{"compound": "wurtzite magnesium sulfide", "method": "PBEsol", "unit cell volume [Å³]": 90.20, "number of atoms in the cell": 4}
{"compound": "Pd₂Co₂Ni₂SiGe₂", "space_group": "Pm", "method": "SOGGA", "unit cell volume (Z = 1) [Å³]": 110.6}
{"compound": "Fe₂PtPd", "space_group": "Pmmm", "method": "MACE-MPA-0 (machine-learned potential)", "unit cell volume [Å³]": 56.29, "number of formula units Z": 1}
{"compound": "TaVCu₆Zn₄", "space_group": "I4/mmm", "method": "HISS", "unit cell volume (24 atoms) [Å³]": 315.8, "volume per atom [Å³]": 13.16}
{"compound": "RbZnSb", "space_group": "P6₃/mmc", "method": "PBEsol", "unit cell volume (Z = 2) [Å³]": 196.2}
{"compound": "terbium tetraboride (TbB₄)", "space_group": "P4/mbm", "method": "r2SCAN+rVV10", "unit cell volume (20 atoms) [Å³]": 202.6, "volume per atom [Å³]": 10.13}
{"compound": "VNi₂Pd₄Pt₃", "space_group": "P4/mmm", "method": "r2SCAN", "unit cell volume [Å³]": 281.4, "number of formula units Z": 2, "volume per atom [Å³]": 14.07}
{"compound": "Ga₂BAlN₃As", "space_group": "Pm", "method": "LDA", "unit cell volume (8 atoms) [Å³]": 92.82, "volume per atom [Å³]": 11.60}
{"compound": "Sc₃Fe", "space_group": "Immm", "method": "r2SCAN", "unit cell volume (Z = 2) [Å³]": 164.2}
{"compound": "BaZrN₂", "space_group": "P4/nmm", "method": "HSE06", "unit cell volume [Å³]": 144.7, "number of formula units Z": 2, "volume per atom [Å³]": 18.09}
{"compound": "Ba2SrMn5", "space_group": "Ama2", "method": "PBE", "unit cell volume [Å³]": 838.4, "number of atoms in the cell": 32}
{"compound": "ordered CsK₁.₅Na₀.₅H₂F", "space_group": "C2", "method": "LDA", "unit cell volume [Å³]": 495.9, "number of atoms in the cell": 24, "volume per atom [Å³]": 20.66}
{"compound": "MnFe11Ag4Pd2Ni2", "space_group": "I4mm", "method": "PET-OMat-S (machine-learned potential)", "unit cell volume (40 atoms) [Å³]": 538.7}
{"compound": "Nd₁₀OSe₁₄", "space_group": "I4₁/acd", "method": "B3LYP", "unit cell volume (200 atoms) [Å³]": 5382, "volume per atom [Å³]": 26.91}
{"compound": "Zr₂InC MAX phase", "method": "PBE+D3", "unit cell volume [Å³]": 143.7, "number of atoms in the cell": 8}
{"compound": "Al₂SeS", "space_group": "P2/m", "method": "r2SCAN+D4", "unit cell volume [Å³]": 189.1, "number of formula units Z": 2}
{"compound": "La2MgZn16", "space_group": "R3m", "method": "r2SCAN", "unit cell volume (hexagonal axes, 57 atoms) [Å³]": 944.5}
{"compound": "Ca2H3PO6", "space_group": "P-62m", "method": "SevenNet-0 (machine-learned potential)", "unit cell volume [Å³]": 130.2, "number of formula units Z": 1}
{"compound": "Bi6S2Se2Te5", "space_group": "C2/m", "method": "r2SCAN+D3(BJ)", "unit cell volume [Å³]": 967.2, "number of atoms in the cell": 30, "volume per atom [Å³]": 32.24}
{"compound": "Zr2CoSn2", "space_group": "C2/m", "method": "r2SCAN", "unit cell volume [Å³]": 403.2, "number of atoms in the cell": 20}
{"compound": "Zr₂WRh", "space_group": "P4/mmm", "method": "PET-OMat-S (machine-learned potential)", "unit cell volume [Å³]": 73.30, "number of formula units Z": 1}
{"compound": "Hf₃RhFe₂Al₃", "space_group": "P6̄2m", "method": "PBEsol", "unit cell volume (9 atoms) [Å³]": 139.8, "volume per atom [Å³]": 15.53}
{"compound": "Ba2SiAs4", "space_group": "I-42d", "method": "r2SCAN", "unit cell volume [Å³]": 814.0, "number of formula units Z": 4}
{"compound": "bixbyite yttria", "method": "BEEF-vdW", "unit cell volume [Å³]": 1225, "number of formula units Z": 16}